First-principles data

Task: estimate the r2SCAN meta-GGA result for Au₃HfSc₂ (space group Cmmm).
Answer: unscreened plasma energy of free electrons 5.15 eV, least unscreened plasma energy over polarisations 4.86 eV, lowest plasmon 12.23 eV, plasmonic quality −ε1/ε2 at 633 nm 0.40, sunlight absorbed by an opaque piece 43 % and daylight through a 10 nm film 53 %

Task: estimate the PET-OMAD-S+D3(BJ) (machine-learned potential) result for NaLiSe (space group F-43m).
Answer: shear modulus (Hill average) 13.48 GPa, Young's modulus (Hill average) 35.88 GPa, elastic constant C11 59.10 GPa, elastic constant C12 23.56 GPa, elastic constant C44 11.19 GPa and Poisson's ratio (Hill average) 0.331

Task: estimate the WC result for Ti₂N₂O (space group I4/mmm).
Answer: lowest optical phonon at the zone centre (negative if imaginary) 194.2 cm⁻¹

Task: estimate the GGA-PBEsol result for VRb₂Cl₂Br₄ (space group I4/mmm) (magnetic ordering: UUD).
Answer: density of states within about 0.4 eV of the Fermi level 0.451 states/eV per atom, spin polarisation near the Fermi level 31.87 %, largest spin moment on one atom 1.044 μB and energy relative to the parallel start 18.09 meV per V atom

Task: estimate the r2SCAN meta-GGA result for Cu6TiMoSe8 (space group P-42m).
Answer: elastic constant (C11) 79.1 GPa, elastic constant (C12) 18.7 GPa, elastic constant (C13) 17.9 GPa, elastic constant (C33) 81.3 GPa, elastic constant (C44) 19.5 GPa and elastic constant (C66) 21.3 GPa

Task: estimate the r2SCAN+rVV10 result for P-62m TaN(10-11) on P4/nmm WO3(001) (remark: this method failed a lab check: work of separation).
Answer: work of separation 2.14 J/m²

Task: estimate the r2SCAN+U result for CoLaSeO₆ (space group P312).
Answer: shear modulus 67.2 GPa, Young's modulus 178 GPa, Poisson ratio 0.32, density 5.70 g/cm³, hydrostatic bulk modulus 165 GPa and universal anisotropy index 1.0

Q: What does r2SCAN meta-GGA give for protoenstatite (magnesium metasilicate)?
A: The elastic constant (C11) is 242 GPa, the elastic constant (C12) is 79.7 GPa, the elastic constant (C13) is 59.7 GPa, the elastic constant (C22) is 162 GPa, the elastic constant (C23) is 68.9 GPa and the elastic constant (C33) is 241 GPa.